DFT results

Compound  Symmetry  Case  Method  Result
BaIn2As2  P2/m  -  r2SCAN+rVV10  bulk modulus 46 GPa
Cs2MnBr4  Pnma  -  r2SCAN+U+rVV10  linear pressure coefficient of E<sub>g</sub> -1.7 meV/GPa; calculated band-gap deformation potential dE_g/d ln V 0.02 eV; calculated dE_g^dir/d ln V 0.02 eV; fractional change in magnetic moment per fractional change in volume 0.01; inverse volume compressibility 13.0 GPa
(10-11) rhombohedral Fe<sub>2</sub>Ir<sub>3</sub> surface  R-3m  4.6 Å film  PBEsol+DMFT  max. long-lived d moment (PM state) 2.615 Bohr magnetons; maximum short-time (τ = 0) d-shell moment 2.836 Bohr magnetons
tetragonal IrRh<sub>4</sub>  I4/m  -  PBEsol  calculated electronic band gap 0.00 eV